1. Ni$_{3}$Ir (#12): DFT (r2SCAN) B$_{0}$ 245 GPa
2. La$_{2}$FeRhO$_{6}$ (#14): r2SCAN+U B$_{0}$ 182 GPa
3. B19 MoIr (#51): DFT (r2SCAN) B$_{0}$ 332 GPa
4. GaGeSbO$_{6}$ (#102): DFT (r2SCAN) B$_{0}$ 228 GPa
5. Na2Ba3(CN2)4 (P21/c): r2SCAN+rVV10 B$_{0}$ 58 GPa
6. ZrPt$_{5}$Ag$_{2}$ (#139): DFT-PBEsol B$_{0}$ 209 GPa
7. Sc$_{4}$S$_{3}$O$_{4}$ (#38): DFT-PBEsol B$_{0}$ 118 GPa
8. SrCoSi$_{2}$ (#166): DFT (r2SCAN) B$_{0}$ 90 GPa
9. Mn$_{2}$Ni$_{2}$SbAs (#216): DFT (r2SCAN) B$_{0}$ 117 GPa
10. SrSnSe2 (Pmc21): DFT (r2SCAN) B$_{0}$ 35 GPa
11. NpPS$_{4}$ (#142): DFT (r2SCAN) B$_{0}$ 39 GPa
12. Ti3NbAl2N2 (P3m1): DFT (r2SCAN) B$_{0}$ 176 GPa